First-principles data

DFT (r2SCAN) predicts that Cs$_3$CuO$_4$ in I$\bar{4}$2m, #121 has a total magnetic moment of 4.0 μB/formula unit.

AM05 gives CuMnO$_2$ in P$\bar{1}$, #2 a total magnetization of 0.00 μB per formula unit.

r²SCAN+U+rVV10 gives CrSnF7 in Cmme a magnetic moment of 0.00 μB/formula unit.

SCAN+rVV10 predicts that NbFeIrNi in Pmmm has a total spin moment of 1.75 μB per formula unit.

DFT (r2SCAN) gives CaCdVO$_3$Te in P2$_1$, #4 (remark: the magnetic order is undecided) a total spin moment per formula unit of 0.51 μB.

r²SCAN+rVV10 gives CuGaSiTe$_4$ in I$\bar{4}$, #82 a magnetic moment per formula unit of 0.00 μB.

DFT (r2SCAN) gives Zn$_3$ScN$_3$ in Pnma, #62 a net moment of 0.00 μB/formula unit.

r²SCAN+rVV10 gives Ta$_2$VMnCo$_2$ in C2/m, #12 (remark: doubtful; another spin order may be lower) a magnetic moment of 3.03 μB per formula unit.

DFT-PBE predicts that PdNi in Pm$\bar{3}$m, #221 (remark: another spin order may be lower) has a magnetic moment of 1.03 μB per formula unit.

DFT (r2SCAN) predicts that Fe$_2$AlB$_2$ MAB phase has a total spin moment per formula unit of 2.99 μB.

r²SCAN+rVV10 gives TlGeTe$_2$ in P2$_1$/c, #14 a magnetic moment per formula unit of 0.00 μB.

DFT (r2SCAN) predicts that FeBrCl in P222$_1$, #17 has a total magnetic moment per formula unit of 0.00 μB.

DFT (r2SCAN) gives Pt$_2$ZrIn in Fm$\bar{3}$m, #225 a total magnetization of 0.00 μB per formula unit.

DFT-PBE gives LuBr$_2$ in P6$_3$/mmc, #194 a net moment m per formula unit of 0.00 μB.

r²SCAN+rVV10 gives Cs$_2$HgGeTe$_4$ in I$\bar{4}$2m, #121 a total magnetization of 0.00 μB per formula unit.

hybrid DFT (HSE06) gives KBi3O4Cl2 in Amm2 a total spin moment per formula unit of 0.00 μB.